DFT results

monoclinic Na3Tl2NiO6 (C2/m) | HSE | calculated smallest direct gap: 2.20 eV | calculated energy gap including spin-orbit interaction: 2.11 eV
monoclinic KTmCl4 (C2/c) | HSE (remark: 4f levels left out) | calculated smallest direct gap: 6.53 eV
SnGe2Si (I-42d) | HSE | calculated smallest direct gap: 1.06 eV
Rb4Ge(P2S6)2 (C2/c), on the r2SCAN+rVV10 structure | B3LYP | calculated smallest direct gap: 3.48 eV
monoclinic HgSnBrCl (Pm) | HSE | calculated smallest direct gap: 2.01 eV | calculated energy gap including spin-orbit interaction: 1.51 eV | calculated lowest direct bandgap including spin-orbit interaction: 1.88 eV
triclinic C15H11FO (P-1) | HSE | calculated smallest direct gap: 3.15 eV | calculated energy gap including spin-orbit interaction: 3.13 eV
RhVO4 (P21212) | r2SCAN+U | calculated smallest direct gap: 0.69 eV
NiTa2O6 (P42/mnm) | r2SCAN+U | calculated smallest direct gap: 3.46 eV
monoclinic Sr2CoTeO6 (P2_1/c) | r2SCAN+U | calculated smallest direct gap: 2.49 eV
monoclinic CaMoF6 (C2/m) | HSE | calculated smallest direct gap: 2.29 eV
monoclinic AgCrF4 (P2_1/c) | HSE | calculated smallest direct gap: 4.07 eV | mass per unit volume: 4.76 g cm⁻³ | formation energy ΔE_cp relative to the most competing phases: 10 meV per atom
monoclinic Cr2P5O16 (P2/c) | HSE | calculated smallest direct gap: 0.64 eV
monoclinic RaCmCl5 (C2/c) | HSE | calculated smallest direct gap: 5.43 eV | calculated energy gap including spin-orbit interaction: 5.15 eV
orthorhombic Ca6C3N2 (Ibca) | HSE | calculated smallest direct gap: 1.19 eV | mass per unit volume: 2.39 g cm⁻³ | formation energy ΔE_cp relative to the most competing phases: 272 meV per atom
Cs5SbO4F2 (Amm2) | HSE | calculated smallest direct gap: 4.68 eV | calculated energy gap including spin-orbit interaction: 4.67 eV | calculated lowest direct bandgap including spin-orbit interaction: 4.67 eV
Ca6Si2NF (Fm-3m) | HSE | calculated smallest direct gap: 0.67 eV | calculated energy gap including spin-orbit interaction: 0.66 eV
monoclinic CaPd3F9 (Cc) | HSE | calculated smallest direct gap: 2.22 eV
monoclinic CuNpCl5 (C2/c) | HSE | calculated smallest direct gap: 1.83 eV
tetragonal Ba2Ca2BiAsO (I4mm) | HSE | calculated smallest direct gap: 0.90 eV | calculated energy gap including spin-orbit interaction: 0.39 eV | calculated lowest direct bandgap including spin-orbit interaction: 0.39 eV
Sr2LaUO6 (P21/c) | r2SCAN+U | calculated smallest direct gap: 2.66 eV | calculated energy gap including spin-orbit interaction: 2.43 eV
orthorhombic SbSeI (antimony selenoiodide) (Pnma) | HSE06+D3 | calculated smallest direct gap: 2.03 eV
triclinic C12H9NO4 (P-1) | HSE | calculated smallest direct gap: 3.87 eV | calculated energy gap including spin-orbit interaction: 3.85 eV
cubic RbUS3 (Pm-3m) | HSE | calculated smallest direct gap: 1.58 eV
tetragonal BeGa2O4 (I-42d) | HSEsol | calculated smallest direct gap: 4.83 eV | mass per unit volume: 5.13 g cm⁻³ | formation energy ΔE_cp relative to the most competing phases: 46 meV per atom